Simulation summary

- CuLiS (C2/c): HSE06 hybrid DFT unit cell volume 375.8 Å³, number of formula units Z 8
- Pt3NiGe2Si2 (Pm): revPBE unit cell volume (Z = 2) 251.6 Å³
- Fe7Mo (Im-3m): DFT (PBEsol) (remark: doubtful) unit cell volume (Z = 2) 182.6 Å³
- Al₄In₂N₅Sb (P3m1): DFT (PBEsol) unit-cell volume (12 atoms) 171.4 Å³
- Ru₉Ca₅Si₄ (R3̄m): r2SCAN meta-GGA cell volume V (hexagonal axes, Z = 3) 918.5 Å³
- Hg₃CdTe₄ (Pm3̄m): PET-OMat-S (machine-learned potential) unit cell volume 232.0 Å³, number of formula units Z 1
- CuZn₃Co₄V₄ (I4mm): SevenNet-0 (machine-learned potential) volume of the unit cell (24 atoms) 300.8 Å³, volume per atom 12.53 Å³
- NiPdSi₂ (Pmn2₁): DFT (PBE) cell volume V 109.7 Å³, number of formula units Z 2
- L11 CuNi (R3̄m): MEAM (force field) unit cell volume (hexagonal axes, Z = 3) 68.07 Å³
- HgSbTeI (Cm): DFT (PBEsol) volume of the unit cell 274.7 Å³, number of atoms in the cell 8
- FeNi5 (Cmmm): DFT (PBEsol) unit cell volume (12 atoms) 126.1 Å³
- double perovskite Ba2MgWO6 (Fm-3m): DFT-LDA unit cell volume (Z = 4) 511.3 Å³, volume per atom 12.78 Å³
- OF2 (I41/amd): PET-OMat-S+D3(BJ) (machine-learned potential) unit cell volume 401.7 Å³, number of formula units Z 8
- GaIn₃N₄ (Pm): DFT (PBEsol) unit cell volume 229.9 Å³, number of formula units Z 2
- AlIn₂Sb₂As (P3m1): DFT (PBEsol) volume of the conventional unit cell 184.1 Å³, number of formula units Z 1
- PtSrS₃ (Pnma): r2SCAN meta-GGA unit cell volume (20 atoms) 414.0 Å³